Within HSE06, as a correction to r2SCAN+rVV10, the (110) surface of half-Heusler ScPtSb [F-43m] is found to have a surface HSE06 ionisation potential (IP) for the lowest-energy facet of 4.06 eV and a surface HSE06 electron affinity of 3.10 eV.